## Ni6BeSi in P4/mmm
Meep, on r²SCAN results
wire-grid extinction ratio at 193 nm: 19.3 dB
wire-grid transmittance at 193 nm: 28 %